[r2SCAN] CaAg₂Ga (Pnma, #62): absorption of a small sphere in water (400 to 700 nm) = 18 μm²/μm³, absorption of a small sphere in water (700 to 1350 nm) = 4.5 μm²/μm³
[r2SCAN] Mg₃Ni₄P₄ (Immm, #71): absorption of a small sphere in water (400 to 700 nm) = 14 μm²/μm³, absorption of a small sphere in water (700 to 1350 nm) = 8.0 μm²/μm³